Calculated properties

## TiV3C2 in P3m1
SevenNet-0 (machine-learned potential) results
volume of the unit cell (6 atoms): 69.88 Å³

## GaBP2 in P3m1
PBEsol results
volume of the conventional unit cell: 62.24 Å³
number of atoms in the cell: 4

## RuPtNi2Si4 in Pm
PBE results
unit cell volume: 107.5 Å³
number of atoms in the cell: 8

## 3C-silver
LDA results
unit cell volume: 64.10 Å³
number of atoms in the cell: 4

## SrCuScF6 in P-31c
r2SCAN results
volume of the unit cell (18 atoms): 274.7 Å³

## MgIrNiGa in I-4m2
HSE06 results
unit cell volume: 107.4 Å³
number of atoms in the cell: 8

## TaNb2W3 in P4/mmm
TPSS results
cell volume (Z = 1): 100.8 Å³
volume per atom: 16.80 Å³

## Ni6TiSi3Ge in Amm2
r2SCAN results
unit-cell volume (Z = 2): 263.5 Å³

## NaLi3H4 in Pm-3m
PBEsol results
unit cell volume: 77.14 Å³
number of formula units Z: 1
volume per atom: 9.643 Å³

## ZrTa3C4 in Pm-3m
PBEsol results
cell volume V (Z = 1): 90.68 Å³
volume per atom: 11.34 Å³

## V2O3F in Cc
r2SCAN+U+rVV10 results
volume of the unit cell (24 atoms): 246.5 Å³
volume per atom: 10.27 Å³

## ordered Zr0.5Ti0.5Se2 in P-1
r2SCAN results
cell volume: 274.4 Å³
number of atoms in the cell: 12
volume per atom: 22.87 Å³

## GaAl4N5 in Imm2
mBEEF results
volume of the unit cell: 210.6 Å³
number of formula units Z: 2

## ZrNbO4 in P4/mmm
PBEsol results
cell volume (6 atoms): 62.71 Å³

## PF4Cl in P4/nmm
PET-MAD-S 1.6 (machine-learned potential) results
unit cell volume: 197.2 Å³
number of atoms in the cell: 12

## Si6GeC5 in P31m
MACE-MPA-0 (machine-learned potential) results
unit cell volume: 146.5 Å³
number of atoms in the cell: 12
volume per atom: 12.21 Å³

## Cu2TiO4 in P21/c
r2SCAN results
cell volume (28 atoms): 316.4 Å³
volume per atom: 11.30 Å³

## V46PbBi in P4/mmm
PBEsol results
cell volume: 641.8 Å³
number of atoms in the cell: 48
volume per atom: 13.37 Å³

## Ni6RuPt5 in Immm
r2SCAN results
unit cell volume: 312.7 Å³
number of formula units Z: 2

## CsZnSbCl6 in P312
r2SCAN results
conventional cell volume: 303.5 Å³
number of formula units Z: 1

## V3Fe in P4/mmm
PBEsol results
volume of the unit cell (Z = 1): 47.86 Å³

## MoSSe in Cm
rVV10 results
volume of the conventional unit cell (12 atoms): 238.8 Å³

## luzonite AlGa3As4 in P-43m
GFN1-xTB (tight binding) results
unit cell volume: 187.1 Å³
number of formula units Z: 1
volume per atom: 23.39 Å³

## CdZnCl2Br2 in Cm
LDA results
cell volume: 285.1 Å³
number of atoms in the cell: 12